Computed values

Within HSE06 + spin-orbit coupling, holes in La3Ga5SiO14 (space group P3) (remark: The holes are so heavy that they may hop rather than move in bands, which the calculation assumes) is found to have a S at carrier concentration 1e+18 cm⁻³ and T = 300 K of 756 μV/K, a S at carrier concentration 1e+19 cm⁻³ and T = 300 K of 557 μV/K, a S at carrier concentration 1e+20 cm⁻³ and T = 300 K of 358 μV/K and a S at carrier concentration 1e+21 cm⁻³ and T = 300 K of 159 μV/K.

Within r2SCAN + spin-orbit coupling, conduction electrons in tetragonal Ba<sub>2</sub>OSe (space group #129) is found to have a S at carrier concentration 1e+18 cm⁻³ and T = 300 K of -409 μV/K, a S at carrier concentration 1e+19 cm⁻³ and T = 300 K of -218 μV/K and a S at carrier concentration 1e+20 cm⁻³ and T = 300 K of -73 μV/K.

Conduction electrons in monoclinic Y<sub>4</sub>Al<sub>4</sub>O<sub>11</sub> (space group #6) was studied in r2SCAN + spin-orbit coupling, where its S at carrier concentration 1e+18 cm⁻³ and T = 300 K equals -610 μV/K, its S at carrier concentration 1e+19 cm⁻³ and T = 300 K equals -412 μV/K, its S at carrier concentration 1e+20 cm⁻³ and T = 300 K equals -221 μV/K and its S at carrier concentration 1e+21 cm⁻³ and T = 300 K equals -66 μV/K.

Within HSE06 + spin-orbit coupling, holes in orthorhombic SrZnHf<sub>2</sub>N<sub>4</sub> (space group #63) is found to have a S at carrier concentration 1e+18 cm⁻³ and T = 300 K of 434 μV/K, a S at carrier concentration 1e+19 cm⁻³ and T = 300 K of 245 μV/K, a S at carrier concentration 1e+20 cm⁻³ and T = 300 K of 136 μV/K and a S at carrier concentration 1e+21 cm⁻³ and T = 300 K of 89 μV/K.

Within r2SCAN + spin-orbit coupling, holes in orthorhombic phosphorus(V) oxide (space group #43) (remark: The holes are so heavy that they may hop rather than move in bands, which the calculation assumes) is found to have a S at carrier concentration 1e+18 cm⁻³ and T = 300 K of 772 μV/K, a S at carrier concentration 1e+19 cm⁻³ and T = 300 K of 574 μV/K, a S at carrier concentration 1e+20 cm⁻³ and T = 300 K of 377 μV/K and a S at carrier concentration 1e+21 cm⁻³ and T = 300 K of 191 μV/K.

Holes in antifluorite Rb2Te (space group Fm-3m) was studied in HSE06 + spin-orbit coupling (remark: The holes are so heavy that they may hop rather than move in bands, which the calculation assumes), where its S at carrier concentration 1e+18 cm⁻³ and T = 300 K equals 723 μV/K, its S at carrier concentration 1e+19 cm⁻³ and T = 300 K equals 525 μV/K, its S at carrier concentration 1e+20 cm⁻³ and T = 300 K equals 328 μV/K and its S at carrier concentration 1e+21 cm⁻³ and T = 300 K equals 144 μV/K.

Holes in monoclinic SrGaNbO<sub>5</sub> (space group #15) was studied in HSE06 + spin-orbit coupling, where its S at carrier concentration 1e+18 cm⁻³ and T = 300 K equals 698 μV/K, its S at carrier concentration 1e+19 cm⁻³ and T = 300 K equals 500 μV/K, its S at carrier concentration 1e+20 cm⁻³ and T = 300 K equals 304 μV/K and its S at carrier concentration 1e+21 cm⁻³ and T = 300 K equals 123 μV/K.

Within r2SCAN + spin-orbit coupling, conduction electrons in tetragonal MgBeSi<sub>2</sub>P<sub>4</sub> (space group #82) is found to have a S at carrier concentration 1e+18 cm⁻³ and T = 300 K of -380 μV/K, a S at carrier concentration 1e+19 cm⁻³ and T = 300 K of -193 μV/K, a S at carrier concentration 1e+20 cm⁻³ and T = 300 K of -86 μV/K and a S at carrier concentration 1e+21 cm⁻³ and T = 300 K of -35 μV/K.

Within r2SCAN + spin-orbit coupling, conduction electrons in rhombohedral tungsten disulphide (remark: The undoped crystal's own electrons and holes change the coefficient by 10 μV/K or more up to 10¹⁸ per cm³ at 900 K, and the second set's often at heavier doping and lower temperature too. Those values hang on the gap, and on giving electrons and holes the same relaxation time. r2SCAN usually makes a gap too narrow. HSE06 gives these bands a gap of 1.45 eV) is found to have a S at carrier concentration 1e+18 cm⁻³ and T = 300 K of -515 μV/K, a S at carrier concentration 1e+19 cm⁻³ and T = 300 K of -320 μV/K, a S at carrier concentration 1e+20 cm⁻³ and T = 300 K of -146 μV/K and a S at carrier concentration 1e+21 cm⁻³ and T = 300 K of -73 μV/K.

Within r2SCAN + spin-orbit coupling, conduction electrons in orthorhombic Hg<sub>2</sub>ZnS<sub>3</sub> (space group #36) (remark: The undoped crystal's own electrons and holes change the coefficient by 10 μV/K or more up to 10¹⁸ per cm³ at 900 K, and the second set's often at heavier doping and lower temperature too. Those values hang on the gap, and on giving electrons and holes the same relaxation time. r2SCAN usually makes a gap too narrow. HSE06 gives these bands a gap of 1.25 eV) is found to have a S at carrier concentration 1e+18 cm⁻³ and T = 300 K of -189 μV/K and a S at carrier concentration 1e+19 cm⁻³ and T = 300 K of -63 μV/K.

Conduction electrons in triclinic Li<sub>2</sub>Sr<sub>6</sub>Cr<sub>2</sub>ON<sub>8</sub> (space group #2) was studied in HSE06 + spin-orbit coupling, where its S at carrier concentration 1e+18 cm⁻³ and T = 300 K equals -600 μV/K, its S at carrier concentration 1e+19 cm⁻³ and T = 300 K equals -402 μV/K, its S at carrier concentration 1e+20 cm⁻³ and T = 300 K equals -212 μV/K and its S at carrier concentration 1e+21 cm⁻³ and T = 300 K equals -81 μV/K.

Within HSE06 + spin-orbit coupling, conduction electrons in orthorhombic Sr<sub>4</sub>RhTaO<sub>8</sub> (space group #65) is found to have a S at carrier concentration 1e+18 cm⁻³ and T = 300 K of -511 μV/K, a S at carrier concentration 1e+19 cm⁻³ and T = 300 K of -313 μV/K, a S at carrier concentration 1e+20 cm⁻³ and T = 300 K of -119 μV/K and a S at carrier concentration 1e+21 cm⁻³ and T = 300 K of -24 μV/K.

Within r2SCAN + spin-orbit coupling, holes in cubic PbTe<sub>2</sub> (space group #205) (remark: The undoped crystal's own electrons and holes change the coefficient by 10 μV/K or more up to 10¹⁹ per cm³ at 300 K, up to 10¹⁹ at 600 K and up to 10²⁰ at 900 K, and the second set's often at heavier doping and lower temperature too. Those values hang on the gap, and on giving electrons and holes the same relaxation time. r2SCAN can close a real gap. HSE06 gives these bands no gap) is found to have a S at carrier concentration 1e+18 cm⁻³ and T = 300 K of 16 μV/K, a S at carrier concentration 1e+19 cm⁻³ and T = 300 K of 105 μV/K and a S at carrier concentration 1e+20 cm⁻³ and T = 300 K of 45 μV/K.

Within r2SCAN + spin-orbit coupling, conduction electrons in δ-yttrium sesquisulfide (space group #11) is found to have a S at carrier concentration 1e+18 cm⁻³ and T = 300 K of -466 μV/K, a S at carrier concentration 1e+19 cm⁻³ and T = 300 K of -271 μV/K, a S at carrier concentration 1e+20 cm⁻³ and T = 300 K of -102 μV/K and a S at carrier concentration 1e+21 cm⁻³ and T = 300 K of -24 μV/K.

Holes in vacancy-ordered double perovskite rubidium hexabromotellurate(IV) was studied in HSE06 + spin-orbit coupling, where its S at carrier concentration 1e+18 cm⁻³ and T = 300 K equals 689 μV/K, its S at carrier concentration 1e+19 cm⁻³ and T = 300 K equals 491 μV/K, its S at carrier concentration 1e+20 cm⁻³ and T = 300 K equals 292 μV/K and its S at carrier concentration 1e+21 cm⁻³ and T = 300 K equals 90 μV/K.

Holes in Mg2InSbN4 (space group Pmn21) was studied in r2SCAN + spin-orbit coupling, where its S at carrier concentration 1e+18 cm⁻³ and T = 300 K equals 586 μV/K, its S at carrier concentration 1e+19 cm⁻³ and T = 300 K equals 391 μV/K, its S at carrier concentration 1e+20 cm⁻³ and T = 300 K equals 219 μV/K and its S at carrier concentration 1e+21 cm⁻³ and T = 300 K equals 111 μV/K.